Computed values

Compound, Symmetry, Functional, Theoretical band gap by G0W0 [eV]
Ba(BF4)F, "Pmn21, orthorhombic", G₀W₀@r²SCAN, 12.36